Simulation summary

crystal, space group, theory, result
cubic Co3In, Pm-3m, r²SCAN, cell volume V 53.44 Å³; number of formula units Z 1
trigonal Cd2HgSe2Te, P3m1, MACE-MPA-0 (machine-learned potential), cell volume V 195.0 Å³; number of formula units Z 1; volume per atom 32.50 Å³